We ran DFT-r2SCAN on La3Zn2Ge2 in Immm and found that its C11 is 135 GPa, its C12 is 35.1 GPa, its C13 is 38.1 GPa, its C22 is 108 GPa, its C23 is 39.3 GPa and its C33 is 118 GPa. When Zn2PdO4 (zinc palladium oxide) in P4122 is calculated with DFT-r2SCAN, the C11 is 265 GPa, the C12 is 124 GPa, the C13 is 146 GPa, the C33 is 234 GPa, the C44 is 71.5 GPa and the C66 is 49.3 GPa. When LaRhIrO6 (lanthanum rhodium iridium oxide) in P-31c is calculated with DFT-r2SCAN, the C11 is 235 GPa, the C12 is 146 GPa, the C13 is 114 GPa, the C33 is 162 GPa, the C44 is 54.5 GPa and the C15 is 15.9 GPa. We ran r2SCAN+rVV10 on Ta2PtSe4S2 in C2/m and found that its C44 is 16.2 GPa, its C55 is 18.8 GPa, its C66 is 10.1 GPa, its C15 is 2.2 GPa, its C25 is 4.1 GPa and its C35 is 24.1 GPa. When Y3CuSi3 in C2/m is calculated with DFT-r2SCAN, the C11 is 184 GPa, the C12 is 60.1 GPa, the C13 is 36.1 GPa, the C22 is 175 GPa, the C23 is 59.2 GPa and the C33 is 196 GPa. We ran r2SCAN+rVV10 on Zr3Te4 (zirconium telluride) in P63/m and found that its C11 is 79.4 GPa, its C12 is 32.3 GPa, its C13 is 34.2 GPa, its C33 is 93.2 GPa and its C44 is 43.7 GPa. We ran r2SCAN+rVV10 on P2Se7 in P-1 and found that its C45 is -0.2 GPa, its C46 is -0.7 GPa and its C56 is -2.0 GPa. We ran DFT-r2SCAN on Sr2YAgS4 (strontium yttrium silver sulfide) in P2/m and found that its C44 is 24.1 GPa, its C55 is 29.1 GPa, its C66 is 34.8 GPa, its C15 is -6.2 GPa, its C25 is 2.1 GPa and its C35 is 2.2 GPa. When MnZrV2O6 in P1 is calculated with r2SCAN+U, the C45 is 0.4 GPa, the C46 is 2.1 GPa and the C56 is -0.1 GPa. When EuHfSi2O7 in C2 is calculated with DFT-r2SCAN, the C11 is 291 GPa, the C12 is 88.8 GPa, the C13 is 109 GPa, the C22 is 194 GPa, the C23 is 123 GPa and the C33 is 220 GPa. We ran DFT-r2SCAN on the Ni-Pt compound Ni2Pt3 in P-1 and found that its C45 is -8.3 GPa, its C46 is 5.0 GPa and its C56 is -3.9 GPa. We ran DFT-r2SCAN on Nb2VMo8 in P1 and found that its C11 is 352 GPa, its C12 is 194 GPa, its C13 is 192 GPa, its C22 is 382 GPa, its C23 is 170 GPa and its C33 is 380 GPa. We ran DFT-r2SCAN on Bi2O(SO4)2 in P-1 and found that its C45 is -0.7 GPa, its C46 is 0.2 GPa and its C56 is 0.1 GPa. When Sr3Co2RuO9 (strontium cobalt ruthenium oxide) in P1 is calculated with r2SCAN+U, the C24 is -28.1 GPa, the C25 is -0.5 GPa, the C26 is -2.2 GPa, the C34 is -13.3 GPa, the C35 is -4.0 GPa and the C36 is -0.6 GPa. When AcZrAsO2 in Cmcm is calculated with DFT-r2SCAN, the C11 is 196 GPa, the C12 is 67.0 GPa, the C13 is 93.4 GPa, the C22 is 238 GPa, the C23 is 67.2 GPa and the C33 is 196 GPa. When C8H7KO2S in P21/c is calculated with r2SCAN+rVV10, the C44 is 7.4 GPa, the C55 is 9.6 GPa, the C66 is 3.6 GPa, the C15 is -2.9 GPa, the C25 is -0.4 GPa and the C35 is -0.7 GPa. We ran r2SCAN+rVV10 and r2SCAN on ordered MgTe0.8S0.2 in P3m1 and found that its C11 is 59.8 GPa, its C12 is 33.1 GPa, its C13 is 29.1 GPa, its C33 is 66.3 GPa, its C44 is 11.5 GPa and its C14 is -0.5 GPa. When the Ta-Cr-Mn-Al compound Ta2CrMn8Al in Cm is calculated with DFT-r2SCAN, the C46 is 0.6 GPa. When Pd3Pb2As (palladium lead arsenide) in Cmc21 is calculated with DFT-r2SCAN, the C44 is 50.4 GPa, the C55 is 30.7 GPa and the C66 is 24.2 GPa. When VFeAs2 (vanadium iron arsenide) in Pmn21 is calculated with DFT-r2SCAN, the C11 is 187 GPa, the C12 is 79.6 GPa, the C13 is 70.3 GPa, the C22 is 224 GPa, the C23 is 95.5 GPa and the C33 is 224 GPa. When Na2Cd(SeO4)2·2H2O in P21/c is calculated with DFT-r2SCAN, the C46 is 0.3 GPa. We ran DFT-r2SCAN on the Ti-Rh-Pt compound TiRhPt4 in C2/m and found that its C44 is 101 GPa, its C55 is 98.8 GPa, its C66 is 107 GPa, its C15 is 29.2 GPa, its C25 is -32.8 GPa and its C35 is 2.3 GPa. We ran DFT-r2SCAN on ScZrB4 (scandium zirconium boride) in Immm and found that its C11 is 553 GPa, its C12 is 48.5 GPa, its C13 is 91.7 GPa, its C22 is 547 GPa, its C23 is 92.3 GPa and its C33 is 424 GPa. When Sc3PdGaAl2Ge2 in Amm2 is calculated with DFT-r2SCAN, the C11 is 193 GPa, the C12 is 70.7 GPa, the C13 is 71.7 GPa, the C22 is 183 GPa, the C23 is 64.9 GPa and the C33 is 173 GPa.